Simulation summary

PdMgLa2 in P4/mmm by r2SCAN → E_form -0.43 eV/atom
Ti2VSiC4 in P3m1, uniaxial [11-20] strain of -0.5% by r2SCAN → lowest zone-center optical phonon frequency (negative if imaginary) 94.40 1/cm
Ca2SrF7 in C2/m by r2SCAN shifted to the HSE06 gap → 589 nm refractive index along an indicatrix axis inclined at 47° to a 1.45, refractive index for 589 nm light polarised parallel to the b-axis 1.45, n (λ = 589 nm, E at 43° to c) 2.51
RhHfSi in Pnma by r2SCAN → absorptive part ε_2 of the interband dielectric function averaged from 800 to 2500 nm 22
Ni3FeMn4 in Pmmm by vdW-DF2 → D(E) averaged from about 0.2 eV below to about 0.2 eV above E_F 1.070 states/eV per atom, spin polarization near the Fermi level -4.83 %, largest single-site spin moment (m_max) 3.291 Bohr magnetons
ScY5N6 in C2/m by HSE06 → calculated direct gap E_g^dir 1.58 eV, calculated SOC-corrected band gap 1.05 eV
P42/mnm TiO2(110) on F-43m ZnTe(110) by r2SCAN+rVV10 with HSE06 band edges → barrier height for holes going from TiO2 to ZnTe -2.96 eV, barrier height for electrons going from ZnTe to TiO2 -1.62 eV
CoMgLa in P-1 by r2SCAN → magnetic moment 0.35 μ_B/atom